K$_{2}$CdI$_{2}$F$_{2}$ [I4/mmm, #139]
functional: vdW-DF-cx
crystal density: 4.30 g/cc
energy above the convex hull of competing phases: -1 meV atom⁻¹

Na$_{3}$Au$_{2}$O$_{4}$F [C2/m, #12]
functional: r2SCAN
crystal density: 6.97 g/cc
energy above the convex hull of competing phases: 21 meV atom⁻¹
cohesive energy: 3.53 eV/atom